Sr2Ni3 (P-3m1) / WC / unit cell volume: 118.5 Å³ / number of atoms in the cell: 5
MgCd2O3 (Cmc21) / DFT (r2SCAN) / volume of the unit cell: 349.7 Å³ / number of atoms in the cell: 24 / volume per atom: 14.57 Å³
Zr3NiIr2Zn3 (P-62m) / DFT (r2SCAN) / unit cell volume (9 atoms): 148.6 Å³
Ca4TeS3 (Pm-3m) / PET-OMAD-S (machine-learned potential) / unit cell volume: 198.0 Å³ / number of formula units Z: 1
CsMgZn3As3 (Pmm2) / optB88-vdW / volume of the unit cell: 198.7 Å³ / number of atoms in the cell: 8 / volume per atom: 24.83 Å³
AgAu5Si (P4/mmm) / r2SCAN+D4 / unit cell volume (Z = 1): 121.6 Å³ / volume per atom: 17.37 Å³
Bi2O2S (Pnnm) / optB88-vdW / volume of the conventional unit cell: 181.1 Å³ / number of atoms in the cell: 10
TaVB4 (P6/mmm) / DFT (r2SCAN) / unit cell volume (6 atoms): 50.70 Å³